Within r²SCAN, Ba₂PdTaO₆ in Fm3̄m is found to have a formation energy of -2.57 eV/atom. The (112) surface plane of Cu$_4$TiTe$_4$ in I-42m (top layer Cu, then 2 Cu, Cu and 4 Te, from the bulk band edges) was studied in r²SCAN, where its surface ionisation energy equals 5.14 eV. D019 Fe$_3$Sn was studied in r²SCAN, where its thermal expansion coefficient along the a axis at 300 K equals 22.0 ppm/°C, its thermal expansion coefficient along the b axis at 300 K equals 22.0 ppm/°C and its lattice thermal expansion coefficient (1/c)(dc/dT) at 300 K equals 1.5 ppm/°C. Within MACE-MPA-0 (machine-learned potential), BaRh2GeAs in I4mm (+3% biaxial strain in the (001) plane) is found to have a lowest optical phonon frequency at Γ (imaginary shown as negative) of 62.54 cm⁻¹. Within r²SCAN, SrMg$_8$Ga$_4$ in I4/mmm is found to have a formation energy of -0.18 eV/atom. barium aluminum niobate in Fm-3m was studied in MACE-MPA-0 (machine-learned potential), where its formation energy equals -3.03 eV/atom. Within r²SCAN with HSE06 band edges, the point defect $\mathrm{F_{O}}$ in Na$_2$BeB$_2$O$_5$ in C2/c (8f site, fractional coordinates 0.17, 0.09, 0.87) is found to have a zero-phonon line (ZPL) for hole capture at q = -1 of 4.50 eV, a relaxation energy E$_{rel}$ (hole capture, initial charge -1) of 2.08 eV, a mean phonon energy ħω for hole capture at q = -1 of 99 meV, a classical barrier ΔE$_b$ for non-radiative hole capture in the -1 charge state of 0.71 eV, a free-to-bound emission peak (radiative hole capture, initial q = -1) of 2.43 eV and a FWHM at 300 K of the luminescence from hole capture by a centre of charge -1 of 1.09 eV. Within r²SCAN, double perovskite Pb$_2$MgTeO$_6$ in Fm-3m is found to have an electron band mass of 0.50 m_0. Within r²SCAN with hybrid band edges, a-Mg$_{0.8}$Ti$_{0.2}$O$_{1.03}$N$_{0.11}$ on top of InP (remark: a learned potential made the glass; this method failed its lab check) is found to have a conduction band discontinuity (Mg$_{0.8}$Ti$_{0.2}$O$_{1.03}$N$_{0.11}$ minus InP) of 2.229 eV and a valence band discontinuity (barrier for holes from InP into Mg$_{0.8}$Ti$_{0.2}$O$_{1.03}$N$_{0.11}$) of 1.75 eV. Yb$_6$NpO$_{12}$ in R-3 was studied in r²SCAN+U, where its minimum Np–O interatomic distance equals 2.06 angstrom and its minimum Yb–O interatomic distance equals 2.17 angstrom. Within r²SCAN+rVV10, PdCrTe$_4$ in C2/m is found to have an elastic stiffness constant C$_{11}$ of 50.7 GPa, an elastic stiffness constant C$_{12}$ of 38.3 GPa, an elastic stiffness constant C$_{13}$ of 32.3 GPa, an elastic stiffness constant C$_{22}$ of 91.3 GPa, an elastic stiffness constant C$_{23}$ of 30.8 GPa and an elastic stiffness constant C$_{33}$ of 79.6 GPa. perovskite potassium nickel trifluoride was studied in HSE06+D3, where its formation energy equals -2.73 eV/atom. Within r²SCAN+rVV10, RuAl(110) on HfO2(210) (polar orthorhombic hafnia structure) (remark: this method failed a lab check: a work of adhesion's change between two substrates) is found to have a work of separation W$_{sep}$ of 1.51 J/m^2, an adhesion work (no more than twice the surface energy of the metal) of 1.51 J/m^2 and a wetting angle of 116 °. Within r²SCAN, NiPt$_3$B$_2$ in C2/m is found to have a L* (CIELAB colour) of 77, an a* of 3, a yellowness (b*) of 4 and a C* of 5. Within PBEsol+DMFT at 600 K with a fixed double counting, HfRu3 in Pm-3m (double counting: fixed, bands: pbesol, kelvin: 600) is found to have a magnetic-ion share of the DMFT DOS at the gap edge where that share is smaller (0 if gapless or if a wide band sets the gap) of 0.00 %. NbZn3 on β-Ga2O3(100) was studied in r²SCAN with HSE06 band edges (remark: this method failed its lab check), where its Schottky barrier Φ$_n$ equals 0.39 eV and its Schottky barrier Φ$_p$ equals 3.79 eV. Ta9As2Te16 in P1 (far pair) was studied in HSE06+D3(BJ) (remark: doubtful: it includes the strain energy of another functional's geometry), where its E(pair) − E(isolated defects) equals 0.000 eV. paraelectric LiNbO3 in R-3c was studied in HSE, where its computed band gap equals 3.96 eV. Measurements on LiNbO3 (R3c) find an optical gap of 3.8 eV (optical absorption). strontium hafnate in R3c (fixed SrTiO$_3$ cell) was studied in GGA-PBEsol, where its lowest optical phonon frequency at Γ (imaginary shown as negative) equals -98.82 cm⁻¹, its mean clamped-ion dielectric constant equals 4.545, its directionally averaged long-wavelength refractive index equals 2.132 and its refractive index difference n$_e$ − n$_o$ equals -0.040. Within r²SCAN, SrAu5Ga in I-4m2 is found to have a λ$_{dip}$ (reflectance) of 660 nm and a dip reflectivity R$_{dip}$ of 64 %. The point defect $\mathrm{Si_{P}}$ in Sr$_3$P$_4$ in Fdd2 (16b position, fractional coordinates 0.08, 0.5, 1.0, optimal growth conditions for forming the defect) was studied in r²SCAN+rVV10 with HSE06 band edges, where its E$_f$(q = +1, E$_F$ = E$_{VBM}$) equals 1.23 eV, its E$_f$(q = 0, E$_F$ = E$_{VBM}$) equals 1.63 eV and its E$_f$(q = -1, E$_F$ = E$_{VBM}$) equals 2.49 eV. Within r²SCAN, hole self-trapping in BaBiBS$_4$ in C2/m is found to have a polaron stabilization energy of 0.67 eV, an E$_t$ − E$_v$ of 1.49 eV, a strain energy of the distorted lattice of 0.82 eV and a hopping energy barrier E$_{hop}$ of 0.23 eV. Within r²SCAN with HSE06 band edges, the point defect $\mathrm{N_{i}}$ in sapphire (aluminum oxide) (remark: further charges may be stable) is found to have an unpaired-spin count for q = +3 of 0.00, an unpaired-spin count for q = +2 of 1, an unpaired-spin count for q = 0 of 1, an unpaired-spin count for q = -1 of 0.00 and an unpaired-spin count for q = -3 of 0.00. The (110) surface of PdNi3 in P4/mmm (3.6 Å film) was studied in r²SCAN (remark: doubtful: it includes the strain energy of another functional's geometry), where its specific surface energy equals 2.11 J/m^2.